First-principles data

r2SCAN predicts that CuIrSiS4 (Imma) has an average on-site IFC (Cu) of 73 N/m, an average on-site IFC (Ir) of 388 N/m, an average on-site IFC (Si) of 193 N/m and an average on-site IFC (S) of 208 N/m.
r2SCAN predicts that BeK2O2 (#14) has an average on-site IFC (K) of 48 N/m, an average on-site IFC (Be) of 324 N/m and an average on-site IFC (O) of 195 N/m.
r2SCAN+rVV10 gives Ca(H2PO2)2 (C2/c) an average on-site IFC (Ca) of 150 N/m, an average on-site IFC (H) of 148 N/m, an average on-site IFC (P) of 912 N/m and an average on-site IFC (O) of 341 N/m.
r2SCAN predicts that V2PtBaO8 (#147) has an average on-site IFC (Ba) of 63 N/m, an average on-site IFC (Pt) of 696 N/m, an average on-site IFC (V) of 769 N/m and an average on-site IFC (O) of 263 N/m.
r2SCAN gives PtP2O7 (#14) an average on-site IFC (Pt) of 726 N/m, an average on-site IFC (P) of 961 N/m and an average on-site IFC (O) of 385 N/m.
r2SCAN+rVV10 predicts that C10H18N2O6Zn2 (#14) has an average on-site IFC (N) of 656 N/m, an average on-site IFC (H) of 229 N/m, an average on-site IFC (Zn) of 201 N/m, an average on-site IFC (C) of 829 N/m and an average on-site IFC (O) of 403 N/m.
r2SCAN+U gives Fe6O7F5 (#5) an average on-site IFC (Fe) of 279 N/m, an average on-site IFC (O) of 217 N/m and an average on-site IFC (F) of 110 N/m.
r2SCAN+rVV10 predicts that In4CdP4Se (#160) has an average on-site IFC (Cd) of 95 N/m, an average on-site IFC (In) of 145 N/m, an average on-site IFC (P) of 164 N/m and an average on-site IFC (Se) of 121 N/m.
r2SCAN predicts that RbZn2BO3Cl2 (#155) has an average on-site IFC (Rb) of 29 N/m, an average on-site IFC (Zn) of 182 N/m, an average on-site IFC (B) of 633 N/m, an average on-site IFC (O) of 354 N/m and an average on-site IFC (Cl) of 58 N/m.
r2SCAN+rVV10 gives Al2SrBa2As4 (#12) an average on-site IFC (Ba) of 55 N/m, an average on-site IFC (Sr) of 90 N/m, an average on-site IFC (Al) of 123 N/m and an average on-site IFC (As) of 105 N/m.
r2SCAN predicts that RbC2O2 (#12) has an average on-site IFC (Rb) of 35 N/m, an average on-site IFC (C) of 766 N/m and an average on-site IFC (O) of 384 N/m.
r2SCAN predicts that NaTbS2 (R-3m) has an average on-site IFC (Na) of 32 N/m, an average on-site IFC (Tb) of 142 N/m and an average on-site IFC (S) of 100 N/m.
r2SCAN predicts that V3S4 (#12) has an average on-site IFC (V) of 160 N/m and an average on-site IFC (S) of 161 N/m.
r2SCAN+U gives NiMg2O3 (#12) an average on-site IFC (Mg) of 189 N/m, an average on-site IFC (Ni) of 206 N/m and an average on-site IFC (O) of 195 N/m.
r2SCAN gives GaBa3O4F (#140) an average on-site IFC (Ba) of 106 N/m, an average on-site IFC (Ga) of 352 N/m, an average on-site IFC (O) of 137 N/m and an average on-site IFC (F) of 64 N/m.
r2SCAN+U gives GaCoCuO4 (#74) an average on-site IFC (Cu) of 299 N/m, an average on-site IFC (Co) of 201 N/m, an average on-site IFC (Ga) of 271 N/m and an average on-site IFC (O) of 212 N/m.
r2SCAN gives VCdCuO4 (#63) an average on-site IFC (Cu) of 98 N/m, an average on-site IFC (Cd) of 132 N/m, an average on-site IFC (V) of 690 N/m and an average on-site IFC (O) of 214 N/m.
r2SCAN predicts that gamma-CuBr has an average on-site IFC (Cu) of 42 N/m and an average on-site IFC (Br) of 86 N/m.
r2SCAN gives Ba3W2O9 (R-3c) an average on-site IFC (Ba) of 83 N/m, an average on-site IFC (W) of 769 N/m and an average on-site IFC (O) of 221 N/m.
r2SCAN gives MgCs2H4 (#62) an average on-site IFC (Cs) of 23 N/m, an average on-site IFC (Mg) of 135 N/m and an average on-site IFC (H) of 41 N/m.
r2SCAN gives Cs2TiI6O18 (#148) an average on-site IFC (Cs) of 43 N/m, an average on-site IFC (Ti) of 311 N/m, an average on-site IFC (I) of 593 N/m and an average on-site IFC (O) of 210 N/m.
r2SCAN+U gives CrPrTeO6 (#163) an average on-site IFC (Pr) of 161 N/m, an average on-site IFC (Cr) of 393 N/m, an average on-site IFC (Te) of 746 N/m and an average on-site IFC (O) of 231 N/m.
r2SCAN predicts that Hf3B4 (#71) has an average on-site IFC (Hf) of 278 N/m and an average on-site IFC (B) of 211 N/m.
r2SCAN predicts that KNaSi2O5 (P21/c) has an average on-site IFC (K) of 36 N/m, an average on-site IFC (Na) of 61 N/m, an average on-site IFC (Si) of 764 N/m and an average on-site IFC (O) of 340 N/m.
r2SCAN gives Ag4TeS5 (I4/m) an average on-site IFC (Ag) of 58 N/m, an average on-site IFC (Te) of 131 N/m and an average on-site IFC (S) of 64 N/m.
r2SCAN gives K2Ta4O11 (R-3c) an average on-site IFC (K) of 65 N/m, an average on-site IFC (Ta) of 474 N/m and an average on-site IFC (O) of 236 N/m.
r2SCAN predicts that BaSn4P6O24 (#148) has an average on-site IFC (Ba) of 113 N/m, an average on-site IFC (Sn) of 454 N/m, an average on-site IFC (P) of 1025 N/m and an average on-site IFC (O) of 363 N/m.
r2SCAN+U predicts that FeMgP4O12 (#15) has an average on-site IFC (Mg) of 155 N/m, an average on-site IFC (Fe) of 177 N/m, an average on-site IFC (P) of 1045 N/m and an average on-site IFC (O) of 400 N/m.
r2SCAN+rVV10 gives HgMgSe2 (#31) an average on-site IFC (Mg) of 97 N/m, an average on-site IFC (Hg) of 69 N/m and an average on-site IFC (Se) of 112 N/m.
r2SCAN predicts that BiAgSr2O6 (#14) has an average on-site IFC (Ag) of 372 N/m, an average on-site IFC (Sr) of 114 N/m, an average on-site IFC (Bi) of 436 N/m and an average on-site IFC (O) of 163 N/m.
r2SCAN+U predicts that CoAuO2 (P63/mmc) has an average on-site IFC (Co) of 483 N/m, an average on-site IFC (Au) of 204 N/m and an average on-site IFC (O) of 286 N/m.
r2SCAN+rVV10 predicts that Cu3TaTe3Se (R3m) has an average on-site IFC (Cu) of 79 N/m, an average on-site IFC (Ta) of 305 N/m, an average on-site IFC (Te) of 144 N/m and an average on-site IFC (Se) of 147 N/m.